Computed values

r2SCAN+rVV10 gives WMoSe2S2 [P-3m1] a pressure coefficient of the band gap dE_g/dP of -25.4 meV/GPa, a theoretical hydrostatic deformation potential of the gap (dE_g/dlnV) of 1.02 eV, a theoretical V(∂E_g^dir/∂V) of -1.15 eV and a bulk modulus of elasticity of 40.2 GPa. r2SCAN+rVV10 predicts that Cd6Ba11Sb12 [C2/m] has a pressure coefficient of the band gap dE_g/dP of -17.1 meV/GPa, a theoretical hydrostatic deformation potential of the gap (dE_g/dlnV) of 0.59 eV, a theoretical V(∂E_g^dir/∂V) of 0.59 eV and a bulk modulus of elasticity of 34.3 GPa. DFT (r2SCAN) predicts that Ca3Sc2(SeO3)6 [R-3c] has a pressure coefficient of the band gap dE_g/dP of -20.2 meV/GPa, a theoretical hydrostatic deformation potential of the gap (dE_g/dlnV) of 0.98 eV, a theoretical V(∂E_g^dir/∂V) of 0.98 eV and a bulk modulus of elasticity of 48.7 GPa. r2SCAN+rVV10 gives CHCuN7 [P2_12_12_1] a pressure coefficient of the band gap dE_g/dP of -9.9 meV/GPa, a theoretical hydrostatic deformation potential of the gap (dE_g/dlnV) of 0.26 eV, a theoretical V(∂E_g^dir/∂V) of 0.15 eV, a logarithmic volume derivative of the magnetic moment of 0.04 and a bulk modulus of elasticity of 26.6 GPa. DFT (r2SCAN) predicts that GdInO3 [Pnma] has a pressure coefficient of the band gap dE_g/dP of 41.2 meV/GPa, a theoretical hydrostatic deformation potential of the gap (dE_g/dlnV) of -6.63 eV, a theoretical V(∂E_g^dir/∂V) of -6.63 eV, a logarithmic volume derivative of the magnetic moment of 0.02 and a bulk modulus of elasticity of 161 GPa. DFT (r2SCAN) gives KTl(HF2)2 [I422] a pressure coefficient of the band gap dE_g/dP of -87.6 meV/GPa, a theoretical hydrostatic deformation potential of the gap (dE_g/dlnV) of 2.80 eV, a theoretical V(∂E_g^dir/∂V) of 1.49 eV and a bulk modulus of elasticity of 32.0 GPa. DFT (r2SCAN) predicts that Pb2Pd(SeO3)2Cl2 [P21/c] has a pressure coefficient of the band gap dE_g/dP of -21.1 meV/GPa, a theoretical hydrostatic deformation potential of the gap (dE_g/dlnV) of 0.73 eV, a theoretical V(∂E_g^dir/∂V) of 0.74 eV and a bulk modulus of elasticity of 34.8 GPa. DFT (r2SCAN) gives Li7Nb8O24 [P1] a pressure coefficient of the band gap dE_g/dP of -6.8 meV/GPa, a theoretical hydrostatic deformation potential of the gap (dE_g/dlnV) of 0.74 eV and a bulk modulus of elasticity of 109 GPa. r2SCAN+rVV10 gives Zn2Cd2TeSe3 [C2] a pressure coefficient of the band gap dE_g/dP of 51.0 meV/GPa, a theoretical hydrostatic deformation potential of the gap (dE_g/dlnV) of -2.90 eV, a theoretical V(∂E_g^dir/∂V) of -2.90 eV and a bulk modulus of elasticity of 56.8 GPa. DFT (r2SCAN) predicts that Ca3O6As [Cmc2_1] has a pressure coefficient of the band gap dE_g/dP of -8.1 meV/GPa, a theoretical hydrostatic deformation potential of the gap (dE_g/dlnV) of 0.59 eV, a theoretical V(∂E_g^dir/∂V) of 0.49 eV, a logarithmic volume derivative of the magnetic moment of 0.25 and a bulk modulus of elasticity of 73.4 GPa. r2SCAN+rVV10 predicts that Cs4BrCl3 [Pm-3m] has a pressure coefficient of the band gap dE_g/dP of 135 meV/GPa, a theoretical hydrostatic deformation potential of the gap (dE_g/dlnV) of -2.09 eV, a theoretical V(∂E_g^dir/∂V) of -2.09 eV and a bulk modulus of elasticity of 15.4 GPa. r2SCAN+rVV10 predicts that In4CdI6 [P4/mnc] has a pressure coefficient of the band gap dE_g/dP of -143 meV/GPa, a theoretical hydrostatic deformation potential of the gap (dE_g/dlnV) of 2.65 eV, a theoretical V(∂E_g^dir/∂V) of 1.48 eV and a bulk modulus of elasticity of 18.5 GPa. DFT (r2SCAN) gives RuSi4P4 [P1] a pressure coefficient of the band gap dE_g/dP of 6.0 meV/GPa, a theoretical hydrostatic deformation potential of the gap (dE_g/dlnV) of -0.78 eV, a theoretical V(∂E_g^dir/∂V) of -0.17 eV and a bulk modulus of elasticity of 128 GPa. r2SCAN+rVV10 predicts that CuScTe2 [C2/m] has a pressure coefficient of the band gap dE_g/dP of -63.7 meV/GPa, a theoretical hydrostatic deformation potential of the gap (dE_g/dlnV) of 3.16 eV, a theoretical V(∂E_g^dir/∂V) of 1.91 eV and a bulk modulus of elasticity of 49.6 GPa. r2SCAN+rVV10 gives C16H14OS [Pc] a pressure coefficient of the band gap dE_g/dP of -97.3 meV/GPa, a theoretical hydrostatic deformation potential of the gap (dE_g/dlnV) of 1.11 eV, a theoretical V(∂E_g^dir/∂V) of 0.74 eV and a bulk modulus of elasticity of 11.4 GPa. r2SCAN+rVV10 gives ZrSe2S [P2_1/m] a pressure coefficient of the band gap dE_g/dP of -125 meV/GPa, a theoretical hydrostatic deformation potential of the gap (dE_g/dlnV) of 4.12 eV, a theoretical V(∂E_g^dir/∂V) of 1.36 eV and a bulk modulus of elasticity of 32.9 GPa.